Calculated properties

With r2SCAN+rVV10, we obtain for LaHfNbO5 (Pca21) a total magnetic moment per atom of 0.00 Bohr magnetons per atom.

With r2SCAN+U, we obtain for Cu2NiSnO4 (P2/m) (T = 600 K) a κph of 9.2 W/(m K), a κL (isotopically pure) of 9.3 W/(m K), a phonon thermal conductivity κph in grains of size 100 nm of 5.2 W/(m K), a phonon thermal diffusivity Dph of 2.9 mm²/s, a volumetric specific heat at constant volume of 3.18 MJ/(m³ K) and a heat-capacity-weighted mean anharmonic linewidth relative to frequency (%) of 3.0.

Calculations on ZrCu2Hg (Fm-3m) (with the lattice vectors of ZrCu2Zn) with HSE12 yield a calculated bandgap of 0.00 eV.

Calculations on C14H10Cl4FeO2S7 (P-1) with r2SCAN+rVV10 yield a nearest-neighbour bond length d(H–C) of 1.08 angstrom, a nearest-neighbour bond length d(C–O) of 1.33 angstrom, a smallest carbon–carbon separation d_min of 1.35 angstrom, a nearest-neighbour bond length d(C–S) of 1.66 angstrom and a nearest-neighbour bond length d(Fe–Cl) of 2.19 angstrom.

With EAM (force field), we obtain for FeCo4Pd3 (Pm) a mean atomic volume of 12.8 Å3/atom.

Calculations on Cs2PbCl4Br2 (I4/mmm) with PET-MAD-S 1.6 (machine-learned potential) yield a mean atomic volume of 34.3 Å3/atom.

With r2SCAN, we obtain for ordered SrMg0.75Zn0.25 (P4/mmm) a volume-specific absorption cross-section σ_abs/V of a small sphere in H₂O (400–700 nm) of 36 μm²/μm³ and a volume-specific absorption cross-section σ_abs/V of a small sphere in H₂O (700–1350 nm) of 9.1 μm²/μm³.

Calculations on Zn3Mn2O7 (Cmc21) with r2SCAN+U yield an elastic modulus c11 of 341 GPa, an elastic modulus c12 of 125 GPa, an elastic modulus c13 of 141 GPa, an elastic modulus c22 of 309 GPa, an elastic modulus c23 of 155 GPa and an elastic modulus c33 of 361 GPa.

With r2SCAN, we obtain for Ag2Au3Zn2 (C2/m) an ε″ (interband, 0.5 eV) of 79, an ε″ (interband, 0.75 eV) of 60, an ε″ (interband, 1 eV) of 31, an ε″ (interband, 1.25 eV) of 18, an ε″ (interband, 1.5 eV) of 11 and an ε″ (interband, 2 eV) of 5.7.

Calculations on Ta2WSi2N6 (Cmcm) with r2SCAN yield a bulk modulus B0 of 296 GPa.

With r2SCAN+rVV10, we obtain for KNdGeS4 (P21) a bulk modulus B0 of 27 GPa.

Calculations on Sr2BiF2 (I4/mmm) with r2SCAN yield an ε″ (interband, 3 eV) of 0.07 and an ε″ (interband, 5 eV) of 7.6.